{"compound": "tetragonal BiSO", "space_group": "#139", "method": "GGA-PBEsol", "unit cell volume (12 atoms) [Å³]": 222.1, "volume per atom [Å³]": 18.51}
{"compound": "Sc2Tc", "space_group": "I4/mmm", "method": "r²SCAN", "unit cell volume [Å³]": 120.7, "number of atoms in the cell": 6}
{"compound": "monoclinic NiCo2RuSi8", "space_group": "#10", "method": "GGA-PBE", "unit cell volume [Å³]": 162.1, "number of atoms in the cell": 12}
{"compound": "monoclinic ordered TiW0.5Mo0.5C2", "space_group": "#12", "method": "r2SCAN+D3(BJ)", "unit cell volume (16 atoms) [Å³]": 161.1}
{"compound": "IrO2", "space_group": "P42/mnm", "method": "WC", "unit cell volume [Å³]": 63.66, "number of atoms in the cell": 6}
{"compound": "tetragonal CrMn7", "space_group": "#139", "method": "GGA-PBEsol", "unit cell volume [Å³]": 169.8, "number of formula units Z": 2}
{"compound": "CdRhTe", "space_group": "F-43m", "method": "SOGGA", "unit cell volume (Z = 4) [Å³]": 248.5}
{"compound": "orthorhombic NiThGe2", "space_group": "#63", "method": "r²SCAN", "unit cell volume (16 atoms) [Å³]": 298.2}